DFT results

CoK<sub>2</sub>Se<sub>2</sub> (Ibam) / r2SCAN+rVV10 shifted to the HSE06 gap / real part of the refractive index for E ∥ a at 589 nm: 1.99 / refractive index at 589 nm for light polarized along b: 2.00 / refractive index along the c axis at 589 nm: 2.19
C<sub>7</sub>H<sub>15</sub>NO<sub>10</sub>Zn (P-1) / r2SCAN+rVV10 shifted to the HSE06 gap / refractive index n at 27° from [100] (λ = 589 nm): 1.49 / refractive index at 589 nm in a direction 40° from the b axis: 1.75 / refractive index (589 nm, 42° from c): 1.79
ordered ZnSnSb<sub>0.5</sub>As<sub>1.5</sub> (C2) / r2SCAN+rVV10 shifted to the HSE06 gap / refractive index n at 15° from [100] (λ = 589 nm): 4.31 / refractive index (589 nm, 41° from c): 4.57 / refractive index at 589 nm for light polarized along b: 4.70
C<sub>34</sub>H<sub>32</sub>N<sub>2</sub>O<sub>4</sub> (P-1) / r2SCAN+rVV10 shifted to the HSE06 gap / refractive index n at 19° from [100] (λ = 589 nm): 1.62 / refractive index at 589 nm in a direction 52° from the b axis: 2.14 / refractive index (589 nm, 40° from c): 2.38
FeYGe<sub>2</sub>O<sub>7</sub> (C2/m) / r2SCAN+U shifted to the HSE06 gap / refractive index (589 nm, 55° from c): 1.89 / refractive index at 589 nm for light polarized along b: 1.92 / refractive index n at 28° from [100] (λ = 589 nm): 1.95
AgCs<sub>2</sub>Br<sub>3</sub>Cl (Amm2) / r2SCAN+rVV10 shifted to the HSE06 gap / real part of the refractive index for E ∥ a at 589 nm: 1.64 / refractive index at 589 nm for light polarized along b: 1.96 / refractive index along the c axis at 589 nm: 1.81
NbLi<sub>5</sub>O<sub>5</sub> (C2/c) / r2SCAN shifted to the HSE06 gap / refractive index at 589 nm for light polarized along b: 1.81 / real part of the refractive index for E ∥ a at 589 nm: 1.85 / RI (λ = 589 nm, ⊥ ab plane): 1.86
hexagonal antiperovskite BiBa<sub>3</sub>N / r2SCAN shifted to the HSE06 gap with spin–orbit coupling / index of refraction at 589 nm for light polarized perpendicular to the c-axis: 3.63 / refractive index along the c axis at 589 nm: 3.77
Bi<sub>2</sub>Pb<sub>3</sub>Se<sub>6</sub> (R-3m) / r2SCAN+rVV10 shifted to the HSE06 gap / index of refraction at 589 nm for light polarized perpendicular to the c-axis: 6.21 / refractive index along the c axis at 589 nm: 5.42
RbBiBe2F8 (R32) / r2SCAN shifted to the HSE06 gap / index of refraction at 589 nm for light polarized perpendicular to the c-axis: 1.50 / refractive index along the c axis at 589 nm: 1.51
Na2CaNpTe4 (P2/m) / r2SCAN+rVV10 shifted to the HSE06 gap / refractive index (589 nm, 48° from c): 2.70 / refractive index n at 29° from [100] (λ = 589 nm): 2.89 / refractive index at 589 nm for light polarized along b: 2.90
Ba<sub>2</sub>P<sub>6</sub>O<sub>17</sub> (P2<sub>1</sub>/c) / r2SCAN shifted to the HSE06 gap / refractive index at 589 nm for light polarized along b: 1.48 / refractive index (589 nm, 4° from c): 1.48 / refractive index at 589 nm for light polarized almost perpendicular to the bc plane: 1.51